Calculated properties

r²SCAN+SOC predicts that electrons in tetragonal Mg₂B₂₄C (P4̄n2) has a thermopower S with 1e+18 carriers/cm³ at room temperature of -451 μV K⁻¹, a thermopower S with 1e+19 carriers/cm³ at room temperature of -258 μV K⁻¹, a thermopower S with 1e+20 carriers/cm³ at room temperature of -100 μV K⁻¹ and a thermopower S with 1e+21 carriers/cm³ at room temperature of -38 μV K⁻¹.